KAgTe2 (P4/nmm, #129) by r²SCAN → conventional cell volume (Z = 2) 252.9 Å³
MnFeSb (P-62m) by r²SCAN → conventional cell volume (Z = 3) 147.3 Å³
ordered Cd0.25Zn0.75S (Pm, #6) by PBEsol → conventional cell volume (8 atoms) 164.0 Å³
Sr2SSe (P4/mmm) by AM05 → conventional cell volume 114.2 Å³, number of formula units Z 1
WC-type tantalum carbide (P-6m2, #187) by LDA → conventional cell volume (Z = 1) 22.17 Å³, volume per atom 11.08 Å³
ScNiH3 (Cmcm, #63) by r²SCAN → conventional cell volume (20 atoms) 156.2 Å³
GaTeI (R3m) by r²SCAN → conventional cell volume (hexagonal axes) 327.6 Å³, number of atoms in the cell 9
CaGd2NiO5 (Immm, #71) by PET-OMat-S (machine-learned potential) → conventional cell volume (18 atoms) 245.4 Å³
potassium chlorate phase II (R3m, #160) by r²SCAN → conventional cell volume (hexagonal axes, Z = 3) 243.0 Å³
Al8Pb (I4/mmm, #139) by r²SCAN → conventional cell volume (18 atoms) 321.6 Å³
NaLaSbI (P4/mmm, #123) by PBE → conventional cell volume (Z = 1) 140.3 Å³, volume per atom 35.07 Å³
FeF2 (Fm-3m) by PBE → conventional cell volume 133.9 Å³, number of formula units Z 4
ordered HgSe0.5Te0.5 (R3m, #160) by LAK → conventional cell volume (hexagonal axes, 12 atoms) 416.3 Å³, volume per atom 34.69 Å³
V2W (Fmmm, #69) by r²SCAN → conventional cell volume 168.9 Å³, number of formula units Z 4
CaV2N2 (R-3m, #166) by r²SCAN → conventional cell volume (hexagonal axes) 176.1 Å³, number of formula units Z 3
TiTaNbAl5 (P4/mmm, #123) by PBEsol → conventional cell volume (8 atoms) 127.4 Å³, volume per atom 15.92 Å³